crystal & space group & method & remark & result \\
\hline
CaMgSi & Pnma & GGA-PBEsol & - & volume of the unit cell 267.6 Å³; number of atoms in the cell 12; volume per atom 22.30 Å³ \\
Tl8I4Br3F & C2/m & r²SCAN+rVV10 & - & volume of the unit cell 1173 Å³; number of formula units Z 2; volume per atom 36.66 Å³ \\
Ba2Mg3CdSb4 & C222 & r²SCAN & - & volume of the unit cell 620.0 Å³; number of formula units Z 2 \\
Al2NP & P-4m2 & r²SCAN & - & volume of the unit cell 117.3 Å³; number of atoms in the cell 8; volume per atom 14.66 Å³ \\
Sr2PdZn4Ge3 & P-4m2 & r²SCAN & - & volume of the unit cell (10 atoms) 198.7 Å³ \\
AuGaTe2 & P1 & HISS & doubtful: it relaxed to a cell whose proportions differ from the given one's by over 8% & volume of the unit cell 248.7 Å³; number of atoms in the cell 8 \\
c-BN & - & CHGNet 0.3.0 (machine-learned potential) & - & volume of the unit cell (8 atoms) 47.53 Å³ \\
WSSe & Cm & r²SCAN+D3(BJ) & - & volume of the unit cell (Z = 10) 579.3 Å³ \\
fcc Ru & - & r²SCAN & - & volume of the unit cell 54.24 Å³; number of atoms in the cell 4 \\
TaWN2 & Imm2 & r²SCAN+SOC & - & volume of the unit cell (Z = 4) 167.3 Å³ \\
Zr4NbGa3 & I4/mcm & r²SCAN+SOC & - & volume of the unit cell 615.7 Å³; number of formula units Z 4 \\
Cs2KSbF6 & Fm-3m & LAK & - & volume of the unit cell 843.0 Å³; number of atoms in the cell 40 \\